Computed values

BiNdO$_4$ (P2/c)
functional: DFT-r2SCAN
formation energy: -2.14 eV per atom

As$_4$Ga$_6$InP$_3$ (R3m)
functional: SevenNet-l3i5 (machine-learned potential)
formation energy: -0.34 eV per atom

C$_8$H$_{10}$Br$_2$ (C2/c)
functional: r²SCAN+rVV10
formation energy: -0.02 eV per atom

AgZr3 (P-6m2)
functional: DFT-r2SCAN
formation energy: 0.08 eV per atom